{"formula": "face-centered tetragonal indium", "xc": "PBE+D3(BJ)", "unit-cell volume [Å³]": 52.64, "number of atoms in the cell": 2}
{"formula": "SnSiO4", "sg": "No. 14", "xc": "MACE-MPA-0 (machine-learned potential)", "unit-cell volume [Å³]": 121.6, "number of formula units Z": 2, "volume per atom [Å³]": 10.13}
{"formula": "Ba3Cu3Ga8", "sg": "Immm", "xc": "DFT-r2SCAN", "unit-cell volume [Å³]": 615.4, "number of formula units Z": 2, "volume per atom [Å³]": 21.98}
{"formula": "B2 MnRh", "xc": "DFT-PBEsol", "unit-cell volume [Å³]": 26.67, "number of atoms in the cell": 2}
{"formula": "Mg4Zn4S3O2SeTe2", "sg": "No. 25", "xc": "DFT-r2SCAN", "unit-cell volume (16 atoms) [Å³]": 334.1}
{"formula": "LuScB2O6", "sg": "No. 148", "xc": "DFT-PBEsol", "unit-cell volume (hexagonal axes) [Å³]": 316.3, "number of formula units Z": 3}
{"formula": "AlInGa2S4Se2", "sg": "No. 1", "xc": "DFT-PBEsol", "remark": "doubtful: it relaxed to a cell whose proportions differ from the given one's by over 8%", "unit-cell volume [Å³]": 233.1, "number of formula units Z": 1, "volume per atom [Å³]": 23.31}
{"formula": "CoNiIn2", "sg": "No. 123", "xc": "PET-OMat-S (machine-learned potential)", "unit-cell volume [Å³]": 61.90, "number of atoms in the cell": 4, "volume per atom [Å³]": 15.48}
{"formula": "TeBr", "sg": "C2/m", "xc": "PET-OMat-S+D3(BJ) (machine-learned potential)", "unit-cell volume (Z = 8) [Å³]": 515.4, "volume per atom [Å³]": 32.21}
{"formula": "CsC6O3NH4", "sg": "No. 14", "xc": "DFT-r2SCAN", "unit-cell volume [Å³]": 770.4, "number of atoms in the cell": 60, "volume per atom [Å³]": 12.84}
{"formula": "rock-salt LaS", "sg": "Fm-3m", "xc": "DFT-PBEsol", "unit-cell volume (Z = 4) [Å³]": 196.0}
{"formula": "AgAl3As2Se2", "sg": "No. 115", "xc": "r2SCAN+D4", "unit-cell volume (Z = 1) [Å³]": 188.0, "volume per atom [Å³]": 23.50}
{"formula": "Cr2S3 (chromium sesquisulfide)", "sg": "No. 146", "xc": "DFT-r2SCAN", "unit-cell volume (hexagonal axes, 60 atoms) [Å³]": 1007}
{"formula": "Heusler LiAg2In", "xc": "DFT-r2SCAN", "unit-cell volume [Å³]": 284.0, "number of formula units Z": 4}
{"formula": "AlGa3S4Cl4", "sg": "No. 8", "xc": "r2SCAN+D3(BJ)", "unit-cell volume (24 atoms) [Å³]": 565.7}
{"formula": "TaWRu3", "sg": "No. 63", "xc": "PET-MAD-S 1.6 (machine-learned potential)", "unit-cell volume [Å³]": 306.7, "number of atoms in the cell": 20}
{"formula": "RbAgHfF6", "sg": "P312", "xc": "PET-MAD-S 1.6 (machine-learned potential)", "unit-cell volume [Å³]": 180.6, "number of formula units Z": 1}
{"formula": "BaV2O5(SeO3)", "sg": "Pnma", "xc": "DFT-r2SCAN", "unit-cell volume (48 atoms) [Å³]": 680.2}
{"formula": "CsIrO2", "sg": "No. 164", "xc": "DFT-PBEsol", "unit-cell volume (Z = 1) [Å³]": 60.58, "volume per atom [Å³]": 15.15}
{"formula": "LaCuAl3", "sg": "P4/nmm", "xc": "DFT-r2SCAN", "unit-cell volume [Å³]": 196.6, "number of atoms in the cell": 10}
{"formula": "Ir2Ga3", "sg": "No. 164", "xc": "PET-OMat-S (machine-learned potential)", "unit-cell volume (Z = 1) [Å³]": 81.37}
{"formula": "KScO2", "sg": "No. 194", "xc": "DFT (LDA)", "unit-cell volume [Å³]": 103.2, "number of atoms in the cell": 8}
{"formula": "CoGeNb2O8", "sg": "C2/m", "xc": "r2SCAN+U", "unit-cell volume (Z = 2) [Å³]": 260.6}
{"formula": "Tl3Hg2USe6", "sg": "No. 12", "xc": "r2SCAN+rVV10", "unit-cell volume [Å³]": 686.2, "number of atoms in the cell": 24, "volume per atom [Å³]": 28.59}